Calculations on half-Heusler NiHfSi with vdW-DF-cx yield a calculated band gap of 0.76 eV.

Calculations on LaC2 [Pa-3] with r2SCAN meta-GGA yield a density ρ of 5.04 g cm⁻³, an energy relative to competing phases of 240 meV per atom, an E_coh of 6.47 eV per atom and a DOS at E_F of 0.44 per eV per atom. In experiments on LaC2 (α, tetragonal, I4/mmm), the density is 5.35 g/cm³ (X-ray).

Calculations on LuTlS2 [R-3m] with HSE06+D3 yield a calculated direct band gap of 3.19 eV, a density ρ of 7.65 g cm⁻³ and an energy relative to competing phases of -41 meV per atom.

With r²SCAN+rVV10 with independent particles and HSE06's gap, we obtain for Tc2O5F4 [P-1] an electronic contribution to the relative permittivity at the independent-particle level of 4.90, an Abbe no. of 11.3, a difference in optical absorption threshold between polarizations of 0.11 eV, a theoretical maximum solar cell efficiency for a film 500 nm thick of 1.3 % and an optical absorption coefficient α at 589 nm of 0.00 per μm.

With DFT (PBE), we obtain for neodymium oxytelluride [P-3m1] a density ρ of 6.91 g cm⁻³ and an energy relative to competing phases of 75 meV per atom.

Calculations on NiLa2O3F2 [Cccm] with DFT (PBE) yield a formation energy per atom of -2.92 eV per atom.

Calculations on Na3Mg(CO3)2Cl [Fd-3] with r2SCAN meta-GGA yield a density ρ of 2.41 g cm⁻³, an energy relative to competing phases of -7 meV per atom and an E_coh of 5.02 eV per atom. As measured, it has a density of 2.38 g/cm³ (northupite, measured specific gravity).

Calculations on ordered K1.5Li1.5As [R-3m] with HSE06 hybrid DFT yield a calculated band gap of 1.55 eV.

With r²SCAN, we obtain for CuInSe2, doped with 10^18 cm⁻³ Li, grown at 450 °C with anion share 0.8 and copper share 0.5 a log10 hole carrier concentration (cm-3) of 20.86, an acceptor depth of 0.0386 eV, a log₁₀ of the concentration of compensating charges in cm⁻³ of 17.67 and a supersaturation in energy terms of -0.516 eV.

Calculations on CuSCN [P63mc] with DFT (PBE) yield a density ρ of 2.86 g cm⁻³, an energy relative to competing phases of 270 meV per atom and an E_coh of 4.76 eV per atom. In experiments on CuSCN (phase not stated), the density is 2.85 g/cm³ (288 to 298 K).

Calculations on MoNbTaC2 [R3m] with DFT (PBEsol) (remark: without LO-TO splitting) yield a top zone-centre optical mode of 646 cm⁻¹.

Calculations on B2 CoAl [Pm-3m] with r2SCAN meta-GGA yield a V/N of 11.4 A^3/atom.

With r2SCAN meta-GGA, we obtain for Li2Zn3O4 [Cmcm] a density ρ of 4.67 g cm⁻³, an energy relative to competing phases of 36 meV per atom and an E_coh of 3.83 eV per atom.

Calculations on MnLiF4 [P2/c] with r²SCAN+rVV10 yield a largest atom-resolved magnetic moment of 3.21 μB, a μ_0M_s of 0.00 T and an energy by which FM order is favored over the best competing order of -1 meV per magnetic atom.

Calculations on ordered In0.25Ga0.5Al0.25As [P-42m] with WC yield a calculated direct band gap of 0.378 eV.

With DFT (PBEsol), we obtain for hexagonal diamond Si [P63/mmc] a frequency of the lowest Γ-point optical mode (negative values denote imaginary frequencies) of 94.33 cm⁻¹, an orientation-averaged phonon thermal conductivity at room temperature of 96.44 W/m·K, a lattice thermal conductivity κ_⊥ (normal to c) at room temperature of 102.1 W/m·K, a c-axis phonon thermal conductivity κ_ph at room temperature of 85.15 W/m·K and an orientation-averaged phonon thermal conductivity at room temperature for isotopically pure material of 101.0 W/m·K. In experiments on Si (Fd-3m), the thermal conductivity is 157 W/(m K) (intrinsic, pure). In experiments on Si (diamond, Fd-3m), the thermal conductivity is 1.5 W/(cm K). In experiments on Si (fcc, Fd-3m), the thermal conductivity is 148 W/(m K) (298 K).

Calculations on magnesium germanium nitride [P3m1] with DFT (PBEsol) yield a compression modulus of 138 GPa.

With DFT (PBE), we obtain for Ni2LaP2 [I4/mmm] a density of electronic states g(E) within roughly 0.2 eV on either side of the Fermi level of 0.396 states/eV per atom.

With r2SCAN meta-GGA, we obtain for CsWO3(OH) [P21] a V/N of 15.6 A^3/atom.

With r²SCAN+rVV10, we obtain for NbCu2CsSe4 [Ama2] a formation energy per atom of -0.89 eV per atom.

With DFT (PBE), we obtain for AlInO3 [C2/m] a density ρ of 5.17 g cm⁻³, an energy relative to competing phases of 31 meV per atom and an E_coh of 5.26 eV per atom.

Calculations on BiBa2CsCl2 [P-3m1] with HSEsol yield a calculated direct band gap of 1.52 eV, a density ρ of 4.72 g cm⁻³ and an energy relative to competing phases of 69 meV per atom.

With DFT (PBEsol), we obtain for ordered Si0.5Sn0.5 [Pmma] (under biaxial strain of -0.8% in the (001) plane) a longest center-to-vertex distance in the Si coordination polyhedron of 2.581 Å and an ε_⊥ (normal to the (001) plane) of 0.699 %.

With optB86b-vdW, we obtain for InNb2CS2 [P-3m1] a formation energy per atom of -0.84 eV per atom.

With r2SCAN meta-GGA, we obtain for SnCa2N2 [Cmce] a formation energy per atom of -0.82 eV per atom.

Calculations on Tl4TbLi3 [Im-3m] with PBEsol, Reuss's bound at 300 K yield a PBEsol Reuss bulk modulus K_R at room temperature of 37.7 GPa.

Calculations on ordered K0.75Na0.25F [R-3m] with r²SCAN, of the electrons alone, at long wavelengths yield a refractive index of 1.388 and a birefringence magnitude of 0.006.

Calculations on ordered Al0.5Ga0.5Sb [P3m1] (superlattice with a 4 + 4 repeat) with MACE-MPA-0 (machine-learned potential) yield a V/N of 29.8 A^3/atom.

Calculations on AlLiGe [P4/nmm] with PET-OMat-S (machine-learned potential) yield a G_VRH of 19.88 GPa, a polycrystalline Young's modulus (Hill) of 51.09 GPa, a stiffness matrix element C11 of 82.35 GPa, a stiffness matrix element C12 of 26.31 GPa, a stiffness matrix element C13 of 17.94 GPa and a stiffness matrix element C33 of 69.81 GPa.

Calculations on C11b niobium disilicide [I4/mmm] with r2SCAN meta-GGA yield a formation energy per atom of -0.42 eV per atom. When NbSi2 (P6222) is measured, the formation enthalpy is -138.2 kJ/mol.

Calculations on TiCs2Cl3Br3 [R3m] (at p = 3 GPa) with DFT (PBEsol) yield a frequency of the lowest Γ-point optical mode (negative values denote imaginary frequencies) of 58.04 cm⁻¹ and a direction-averaged optical dielectric constant of 4.522.

With DFT (PBEsol), we obtain for Al5RhTa2 [P4/mmm] a V/N of 15.5 A^3/atom.